Computed values

- Mo3SSe3 (R-3), random substitutional alloy: DFT (r2SCAN) mixing enthalpy ΔH_mix 2.8 meV per atom, Ω (regular solution model) 0.026 eV per shared site, calculated density 6.19 g cm⁻³, relative volume deviation from Vegard's law -0.4 %